Within PBE+D3(BJ), Ga8Se7S (space group No. 156) is found to have a cell volume V of 385.5 Å³ and a number of formula units Z of 1.
IrNi4 (space group No. 87) was studied in DFT-r2SCAN, where its unit cell volume equals 114.1 Å³, its number of atoms in the cell equals 10 and its volume per atom equals 11.41 Å³.